DFT results

| Compound | Symmetry | System | Functional | Remark | Result |
|---|---|---|---|---|---|
| CdMg2S3 | Fdd2, No. 43 | In_Cd defect, optimal growth conditions for forming the defect | r²SCAN with HSE06 band edges | further charges may be stable | formation energy with Fermi level in mid gap -0.35 eV |
| KTl2Fe3O6 | P21 | - | r²SCAN+rVV10 | - | bulk modulus 38 GPa |
| CrAlNa2O4 | P2/m, No. 10 | - | r²SCAN+U shifted to the HSE06 gap | - | refractive index at 589 nm (perpendicular to the ab plane) 1.75; refractive index at 589 nm (along b) 1.85; refractive index at 589 nm (along a) 1.86 |
| Cu5Pt3 | C2/m, No. 12 | - | r2SCAN meta-GGA | - | mean Bader basin volume (Pt) 17.1 Å³; mean Bader basin volume (Cu) 10.6 Å³ |
| Zn3Mo | P4/mmm, No. 123 | constrained to the TaZn3 lattice | vdW-DF3-opt2 | - | density of states within about 0.2 eV of the Fermi level 0.790 states/eV per atom; mean Fermi velocity 3.569 10⁵ m/s |
| La6Ge2TeSe3 | C2/m, No. 12 | - | r²SCAN+rVV10 | - | states at the Fermi level per eV per atom of its element (La 5d) 0.52; states at the Fermi level per eV per atom of its element (La 4f) 0.076; states at the Fermi level per eV per atom of its element (Ge 4s) 0.001; states at the Fermi level per eV per atom of its element (Ge 4p) 0.12; states at the Fermi level per eV per atom of its element (Te 5s) 0.001; states at the Fermi level per eV per atom of its element (Te 5p) 0.060 |
| Ni3FeP2 | Ibam, No. 72 | - | r2SCAN meta-GGA | - | resistivity times mean free path along worst axis 43.8 ×10⁻¹⁶ Ω m² |
| Y8GeAs4S3 | R-3m | - | r2SCAN meta-GGA | - | wavelength (dip in reflectance) 570 nm; reflectance (dip in reflectance) 27 % |
| Sr4GeN4 | P21/c, No. 14 | at 300 kelvin | r2SCAN meta-GGA | - | lattice thermal conductivity 1.9 W/(m K); isotopically pure lattice thermal conductivity 1.9 W/(m K); lattice thermal conductivity in 100 nm grains 1.5 W/(m K); lattice thermal diffusivity 0.97 mm²/s; isochoric heat capacity 1.93 MJ/(m³ K); heat capacity weighted anharmonic linewidth percent of frequency 2.8 |
| ZnRh2Mg8 | C2/m, No. 12 | - | r2SCAN meta-GGA | - | unscreened plasma energy of free electrons 4.67 eV; least unscreened plasma energy over polarisations 3.96 eV; lowest plasmon 12.40 eV; plasmonic quality −ε1/ε2 at 633 nm 0.40; sunlight absorbed by an opaque piece 31 %; daylight through a 10 nm film 21 % |
| CaS2C2N2 | C2/c, No. 15 | N_i defect | HSE06 hybrid DFT | - | transition level above valence band (+1/0) 1.43 eV; transition level below conduction band (+1/0) 3.16 eV; transition level above valence band (0/-1) 2.34 eV; transition level below conduction band (0/-1) 2.26 eV; transition level above valence band (-1/-2) 2.68 eV; transition level below conduction band (-1/-2) 1.91 eV |
| 67.5HfO2–18.3Al2O3–7.1TiO2–7.1ZrO2 glass (mol%) | - | - | r²SCAN+rVV10 | a learned potential made the glass | Cahill-Pohl minimum thermal conductivity at 300 K 1.0 W/(m K); Cahill-Pohl minimum thermal conductivity at high temperature 1.2 W/(m K); longitudinal speed of sound 5.22 km/s; transverse speed of sound 2.78 km/s |
| RuMg2LiH7 | P63/mmc, No. 194 | V_Mg defect, chemical potentials set by the host's decomposition products | r²SCAN with HSE06 band edges | further charges may be stable | formation energy with Fermi level in mid gap 2.43 eV |
| Al5Mn | C2/m, No. 12 | - | PBEsol+DMFT at 600 K with a fixed double counting | - | magnetic ions' share of the states at the poorer edge of the gap by DMFT, taken as 0 if there is no gap or a wide band sets it 0.00 % |
| C10H10N4O2 | P-1 | - | r²SCAN+rVV10 | - | electrons per atom (filled shells, C 2p) 2.6; band centre from the valence band top (filled shells, C 2p) -4.96 eV; electrons per atom (filled shells, H 1s) 0.6; band centre from the valence band top (filled shells, H 1s) -5.87 eV; electrons per atom (filled shells, O 2p) 4.7; band centre from the valence band top (filled shells, O 2p) -4.49 eV |
| AgCuZnSnTe4 | I-4 | N on Te's site | HSE06 hybrid DFT | - | transition level above valence band (0/-1) 0.06 eV; transition level below conduction band (0/-1) 0.38 eV |
| Ac2CN2S2 | C2/m, No. 12 | - | r2SCAN meta-GGA | - | rms displacement along one axis at 0 K (Ac) 0.032 Å; rms displacement along one axis at 0 K (C) 0.058 Å; rms displacement along one axis at 0 K (N) 0.064 Å; rms displacement along one axis at 0 K (S) 0.053 Å |
| ZnRbO | Immm, No. 71 | - | r²SCAN+rVV10 shifted to the HSE06 gap | - | computed onset above band gap 0.00 eV; onset of direct absorption at 10 per μm 3.53 eV; direct absorption at 589 nm 4.7 per μm; efficiency of an ideal solar cell 0.5 μm thick by direct absorption 25.2 % |
| AgLaOTe | P4/nmm, No. 129 | - | r2SCAN meta-GGA | - | net magnetic moment 0.00 μB per atom |
| H6O2ZrF6 | C2/c, No. 15 | electrons | HSE06 with spin–orbit coupling | The electrons are so heavy that they may hop rather than move in bands, which the calculation assumes | Seebeck coefficient at 900 K (doping 1e+18 per cm³) -854 μV/K; Seebeck coefficient at 900 K (doping 1e+19 per cm³) -655 μV/K; Seebeck coefficient at 900 K (doping 1e+20 per cm³) -457 μV/K; Seebeck coefficient at 900 K (doping 1e+21 per cm³) -254 μV/K |
| 41.8Al2O3–44SrO–14.2SiO2 glass (mol%) | - | - | r²SCAN+rVV10 | a learned potential made the glass; this method failed its lab check; its conductivities tend to be low | Allen-Feldman thermal conductivity (600 K) 0.965 W/(m K) |
| Ir2MoTa | P4/mmm, No. 123 | - | r2SCAN meta-GGA | - | field gradient's asymmetry (Ta) 0.00; field gradient's asymmetry (Mo) 0.00 |
| YGd3O6 | Ia-3, No. 206 | - | r²SCAN, with HSE06's ε∞ | - | highest vibration at Γ, with the longitudinal shift 599 cm⁻¹ |
| In7Mg12La2 | P-3, No. 147 | - | r2SCAN meta-GGA | - | formation energy -0.25 eV per atom |